First-principles data

| formula | symmetry | theory | remark | result | experimental value |
|---|---|---|---|---|---|
| Ba5Ga4Se10 | Fmm2 | HSE06 | - | high-frequency relative permittivity 6.06; refractive index n 2.46; optical anisotropy Δn 0.074; electronic zero-frequency reflectivity R(0) 0.178; electronic polarizability α_e 80.6 Å³ per formula unit | - |
| PtAg₃F₇ | Cm | HSE06 | - | high-frequency relative permittivity 3.09; refractive index n 1.76; optical anisotropy Δn 0.065; electronic zero-frequency reflectivity R(0) 0.075; electronic polarizability α_e 15.6 Å³ per formula unit | - |
| RbCdZrF7 | Cmcm | r2SCAN | has imaginary modes | high-frequency relative permittivity 2.25; refractive index n 1.50; optical anisotropy Δn 0.021; electronic zero-frequency reflectivity R(0) 0.040; electronic polarizability α_e 11.3 Å³ per formula unit; maximum polar-mode LO frequency ω_LO 601 1/cm | - |
| Mo₃WSe₂S₆ | P6̄m2 | r²SCAN and r²SCAN+rVV10 | - | high-frequency relative permittivity 11.8; vibrational part of the static dielectric constant 0.14; refractive index n 3.44; optical anisotropy Δn 1.403; electronic zero-frequency reflectivity R(0) 0.302; electronic polarizability α_e 41.9 Å³ per formula unit | - |
| YPS₄ | I4₁/acd | HSE06 | - | high-frequency relative permittivity 5.20; refractive index n 2.28; optical anisotropy Δn 0.081; electronic zero-frequency reflectivity R(0) 0.152; electronic polarizability α_e 19.2 Å³ per formula unit | - |
| ZnCdTe₂ | P3m1 | HSE06 | - | high-frequency relative permittivity 7.09; refractive index n 2.66; optical anisotropy Δn 0.046; electronic zero-frequency reflectivity R(0) 0.206; electronic polarizability α_e 20.0 Å³ per formula unit | - |
| HfBa₄O₆ | R3̄c | HSE06 | - | high-frequency relative permittivity 3.79; refractive index n 1.95; optical anisotropy Δn 0.047; electronic zero-frequency reflectivity R(0) 0.103; electronic polarizability α_e 23.1 Å³ per formula unit | - |
| Rb₃ScO₆H₆ | R3̄c | HSE06 | - | high-frequency relative permittivity 2.41; refractive index n 1.55; optical anisotropy Δn 0.018; electronic zero-frequency reflectivity R(0) 0.047; electronic polarizability α_e 16.3 Å³ per formula unit | - |
| brannerite-type V₂MnO₆ | C2/m | r²SCAN+U and HSE06 | - | high-frequency relative permittivity 5.39; vibrational part of the static dielectric constant 12.6; refractive index n 2.32; optical anisotropy Δn 0.251; electronic zero-frequency reflectivity R(0) 0.158; electronic polarizability α_e 14.4 Å³ per formula unit | - |
| Sr2IrNbO6 | C2/m | r2SCAN | - | high-frequency relative permittivity 6.61; vibrational part of the static dielectric constant 15.5; refractive index n 2.57; optical anisotropy Δn 0.016; electronic zero-frequency reflectivity R(0) 0.194; electronic polarizability α_e 19.6 Å³ per formula unit | - |
| Bi₂Ca₃ | P3̄m1 | HSE06 | - | high-frequency relative permittivity 8.98; refractive index n 3.00; optical anisotropy Δn 0.207; electronic zero-frequency reflectivity R(0) 0.249; electronic polarizability α_e 30.4 Å³ per formula unit | - |
| HgClO₄H | Pbcm | HSE06 | - | high-frequency relative permittivity 2.92; refractive index n 1.71; optical anisotropy Δn 0.176; electronic zero-frequency reflectivity R(0) 0.068; electronic polarizability α_e 8.74 Å³ per formula unit | - |
| YLuO₃ | P6₃/mmc | r2SCAN | - | high-frequency relative permittivity 3.81; vibrational part of the static dielectric constant 25.5; refractive index n 1.95; optical anisotropy Δn 0.048; electronic zero-frequency reflectivity R(0) 0.104; electronic polarizability α_e 8.45 Å³ per formula unit | - |
| V₂TiO₇ | Pa3̄ | r2SCAN | - | high-frequency relative permittivity 4.86; vibrational part of the static dielectric constant 39.7; refractive index n 2.20; optical anisotropy Δn 0.000; electronic zero-frequency reflectivity R(0) 0.141; electronic polarizability α_e 21.1 Å³ per formula unit | - |
| Nb₂Hg₂O₇ pyrochlore | - | HSE06 | - | high-frequency relative permittivity 6.02; refractive index n 2.45; optical anisotropy Δn 0.000; electronic zero-frequency reflectivity R(0) 0.177; electronic polarizability α_e 21.5 Å³ per formula unit | - |
| double perovskite MnNiY₂O₆ | - | HSE06 | - | high-frequency relative permittivity 5.29; refractive index n 2.30; optical anisotropy Δn 0.055; electronic zero-frequency reflectivity R(0) 0.155; electronic polarizability α_e 15.2 Å³ per formula unit | - |
| CuGd₂RbSe₄ | Cmcm | r²SCAN+rVV10 and PBEsol | - | high-frequency relative permittivity 8.03; vibrational part of the static dielectric constant 7.33; refractive index n 2.83; optical anisotropy Δn 0.319; electronic zero-frequency reflectivity R(0) 0.229; electronic polarizability α_e 35.4 Å³ per formula unit | - |
| AgF2 | Cmce | HSE06 | - | high-frequency relative permittivity 3.76; refractive index n 1.94; optical anisotropy Δn 0.509; electronic zero-frequency reflectivity R(0) 0.102; electronic polarizability α_e 4.78 Å³ per formula unit | - |
| CaSrN₂ | C2/m | HSE06 | - | high-frequency relative permittivity 5.51; refractive index n 2.35; optical anisotropy Δn 0.288; electronic zero-frequency reflectivity R(0) 0.162; electronic polarizability α_e 11.4 Å³ per formula unit | - |
| Na2ZnGeO4 | Pc | r2SCAN | - | high-frequency relative permittivity 2.88; lowest Γ-point optical vibrational wavenumber 99 1/cm; highest zone-centre phonon wavenumber with the longitudinal-optical (LO) correction 796 1/cm; mean infrared-active phonon frequency 295 1/cm | - |
| BaVB₂O₆ | R3̄ | HSE06 | - | high-frequency relative permittivity 3.81; refractive index n 1.95; optical anisotropy Δn 0.243; electronic zero-frequency reflectivity R(0) 0.104; electronic polarizability α_e 13.6 Å³ per formula unit | - |
| B3 MgO | - | r2SCAN | - | high-frequency relative permittivity 2.85; lowest Γ-point optical vibrational wavenumber 509 1/cm; highest zone-centre phonon wavenumber with the longitudinal-optical (LO) correction 714 1/cm; mean infrared-active phonon frequency 509 1/cm | MgO (NaCl type, Fm-3m): electronic permittivity 2.95 (infrared reflectivity oscillator fit) |
| Sr2Ca2BiSbO | I4mm | HSE06 | - | high-frequency relative permittivity 7.62; refractive index n 2.76; optical anisotropy Δn 0.109; electronic zero-frequency reflectivity R(0) 0.219; electronic polarizability α_e 32.0 Å³ per formula unit | - |
| Ga₄La₂O₉ | Pbam | HSE06 | - | high-frequency relative permittivity 3.67; refractive index n 1.91; optical anisotropy Δn 0.030; electronic zero-frequency reflectivity R(0) 0.099; electronic polarizability α_e 22.2 Å³ per formula unit | - |
| TaCuAg₂Te₄ | P4̄2m | HSE06 | - | high-frequency relative permittivity 6.87; refractive index n 2.62; optical anisotropy Δn 0.120; electronic zero-frequency reflectivity R(0) 0.200; electronic polarizability α_e 37.5 Å³ per formula unit | - |
| HgMgSi₂As₄ | I4̄ | HSE06 | - | high-frequency relative permittivity 10.8; refractive index n 3.28; optical anisotropy Δn 0.060; electronic zero-frequency reflectivity R(0) 0.284; electronic polarizability α_e 34.6 Å³ per formula unit | - |
| BaSe₂ | C2/c | r²SCAN and r²SCAN+rVV10 | - | high-frequency relative permittivity 6.60; vibrational part of the static dielectric constant 4.20; refractive index n 2.57; optical anisotropy Δn 0.991; electronic zero-frequency reflectivity R(0) 0.193; electronic polarizability α_e 15.4 Å³ per formula unit | - |
| HgAg₂SiSe₂S₂ | C2 | HSE06 | - | high-frequency relative permittivity 6.81; refractive index n 2.61; optical anisotropy Δn 0.096; electronic zero-frequency reflectivity R(0) 0.199; electronic polarizability α_e 30.1 Å³ per formula unit | - |
| Nb₂SnO₆ | R3m | r2SCAN | - | high-frequency relative permittivity 5.49; vibrational part of the static dielectric constant 63.2; refractive index n 2.34; optical anisotropy Δn 0.017; electronic zero-frequency reflectivity R(0) 0.161; electronic polarizability α_e 17.9 Å³ per formula unit | - |
| VTiO₄ | Cm | r²SCAN+U and HSE06 | - | high-frequency relative permittivity 5.42; vibrational part of the static dielectric constant 21.0; refractive index n 2.33; optical anisotropy Δn 0.274; electronic zero-frequency reflectivity R(0) 0.159; electronic polarizability α_e 9.64 Å³ per formula unit | - |
| Bi₂ZnFe₂O₁₀H₂ | P2₁/c | PBEsol+U, on the structure from r²SCAN+U | - | high-frequency relative permittivity 7.75 | - |
| V₂MnAgO₇ | C2 | r²SCAN+U and HSE06 | - | high-frequency relative permittivity 4.85; vibrational part of the static dielectric constant 11.0; refractive index n 2.20; optical anisotropy Δn 0.299; electronic zero-frequency reflectivity R(0) 0.141; electronic polarizability α_e 19.2 Å³ per formula unit | - |